Calculated properties

Crystal & Symmetry & Method & Remark & Result & experimental value \\
\hline
triclinic C₁₉H₁₄O₂ & P1̄, triclinic & r²SCAN+rVV10 & - & energy above the convex hull 195 meV/atom; cohesive energy per atom 5.36 eV atom⁻¹; D_calc 1.39 g cm⁻³ & - \\
monoclinic EuSnF₇ & P2₁, monoclinic & r2SCAN meta-GGA & - & energy above the convex hull 8 meV/atom; cohesive energy per atom 4.58 eV atom⁻¹; D_calc 4.79 g cm⁻³; spin-orbit-corrected formation energy per atom -3.295 eV atom⁻¹ & - \\
Cu2Zn3(SO4)2(OH)6·4H2O & P-1 & r²SCAN+U & - & energy above the convex hull 0.0 meV/atom; D_calc 3.21 g cm⁻³ & - \\
tetragonal GeO₂ & I4̄m2, tetragonal & r2SCAN meta-GGA & - & energy above the convex hull 86 meV/atom; cohesive energy per atom 4.92 eV atom⁻¹; D_calc 3.38 g cm⁻³ & GeO2 (amorphous, vitreous): density = 3.637 g/cm³ (298 K); GeO2 (rutile, P42/mnm): cohesive energy = 340.9 kcal/mol, or 4.928 eV per atom \\
BaReO4 & I41/a & r2SCAN meta-GGA & - & energy above the convex hull 21 meV/atom; cohesive energy per atom 5.84 eV atom⁻¹; D_calc 6.31 g cm⁻³; spin-orbit-corrected formation energy per atom -2.341 eV atom⁻¹ & - \\
ferroelectric CsH₂PO₄ & - & r2SCAN meta-GGA & - & energy above the convex hull 0.0 meV/atom; cohesive energy per atom 4.48 eV atom⁻¹; D_calc 3.25 g cm⁻³ & CsH2PO4 (monoclinic, P21/m): density = 3.2 g/cm³ \\
RbNaScCl5 & C2/c & r²SCAN+rVV10 & - & energy above the convex hull 58 meV/atom; cohesive energy per atom 3.95 eV atom⁻¹; D_calc 2.42 g cm⁻³ & - \\
monoclinic Rb₂Tm₂NpS₆ & C2/m, monoclinic & r²SCAN+rVV10 & 4f levels left out & energy above the convex hull 0.0 meV/atom; D_calc 4.95 g cm⁻³; net moment of the non-4f electrons 0.00 μB per formula unit & - \\
triclinic Hf₂ON₂ & P1, triclinic & r2SCAN meta-GGA & - & energy above the convex hull 0.0 meV/atom; cohesive energy per atom 7.50 eV atom⁻¹; D_calc 10.5 g cm⁻³; spin-orbit-corrected formation energy per atom -2.465 eV atom⁻¹ & - \\
C4H16Cl4N2O2Pd & P21/c & r²SCAN+rVV10 & - & energy above the convex hull 90 meV/atom; cohesive energy per atom 3.77 eV atom⁻¹; D_calc 2.09 g cm⁻³ & - \\
orthorhombic Ra₂CuUS₅ & Cmc2₁, orthorhombic & r²SCAN+rVV10 & - & energy above the convex hull 22 meV/atom; cohesive energy per atom 4.96 eV atom⁻¹; D_calc 6.29 g cm⁻³; spin-orbit-corrected formation energy per atom -1.758 eV atom⁻¹ & - \\
Ac2FeInO6 & C2/m & r²SCAN+U & - & energy above the convex hull 31 meV/atom; D_calc 8.73 g cm⁻³; spin-orbit-corrected formation energy per atom -2.828 eV atom⁻¹ & - \\